Task: estimate the EAM (force field) result for AuPd4 (space group Immm).
Answer: volume of the unit cell 151.7 Å³ and number of formula units Z 2

Task: estimate the PET-MAD-S 1.6 (machine-learned potential) result for BaPb2F6 (space group Immm).
Answer: unit cell volume (18 atoms) 327.2 Å³ and volume per atom 18.18 Å³